Calculated properties

r²SCAN+rVV10 predicts that Sc3BeB4C in P-6, hexagonal has a theoretical density of 3.63 g/cm3, an energy relative to competing phases of 112 meV per atom, an atomisation energy per atom of 6.19 eV atom⁻¹ and a Fermi-level density of states of 0.29 per eV per atom.

r2SCAN meta-GGA gives NaAgBr2 in P4/mmm, tetragonal a theoretical density of 4.83 g/cm3 and an atomisation energy per atom of 2.78 eV atom⁻¹.

r²SCAN+U predicts that CsMnO(TeO3) in C2/m, monoclinic has a theoretical density of 4.87 g/cm3 and an energy relative to competing phases of 4 meV per atom.

r2SCAN meta-GGA predicts that LiInHfO4 in Imma, orthorhombic has a theoretical density of 6.68 g/cm3, an energy relative to competing phases of 108 meV per atom and an atomisation energy per atom of 5.76 eV atom⁻¹.